[PBE] Mg3Ag4Sn5 (P-43m): mass per unit volume = 6.30 g/cc, cohesive energy of the solid = 2.65 eV/atom, DOS at EF = 0.34 per eV per atom
[r2SCAN] Th2Ru2Sn (Cmmm), no spin: bulk elastic modulus = 109 GPa
[PBEsol] B2 AuZn, -0.5% uniaxial strain along [111]: lowest q = 0 optical phonon frequency ν_opt (minus sign if imaginary) = 142.8 1/cm
[PET-OMAD-S (machine-learned potential)] ordered Sn0.5Ge0.5 (F-43m): vt (polycrystal) = 2.118 km s⁻¹, θD from the mean sound velocity = 230.0 K
[r2SCAN] CaRhIn2 (Cmcm): solar absorptivity of a planar surface = 39 %, plasmonic figure of merit −ε′/ε″ at 633 nm = 0.36, spectral reflectance at 633 nm = 56 %, daylight transmittance at a film thickness of 10 nm = 36 %, polarization-dependent reflectance difference (633 nm) = 20 points, intermediate-to-maximum principal plasma frequency ratio = 0.95
[r2SCAN] CoTi3S6 (P-31c): mass per unit volume = 3.83 g/cc, energy relative to the most stable decomposition products = -5 meV/atom, cohesive energy of the solid = 5.06 eV/atom, DOS at EF = 0.38 per eV per atom
[r²SCAN+U] NaMnAsPO7 (P1): E_form = -2.1 eV/atom
[r2SCAN] KBa2Ag6 (P6/mmm): rigidity modulus = 14 GPa, modulus of elasticity = 36 GPa
[r²SCAN+D4] GaH2Br5 (P1): net spin moment = 0.0 μB/atom
[Boltzmann equation in PBEsol] chalcopyrite CuBSe2 (I-42d), temperature: 300: average κL (PBEsol, 300 K) = 8.30 W/m·K
[PBE] GaP (R-3m), (0001) surface, 6.3 Å film (remark: doubtful: it includes the strain energy of another functional's geometry): surface energy = 1.0 J/m² [experiment: GaP (F-43m): surface energy 0.94 J/m² ((110) face, fracture energy, fracture experiments)]
[r²SCAN+rVV10] ordered PbI0.5Br2.5 (Pc): net spin moment = 0.0 μB/atom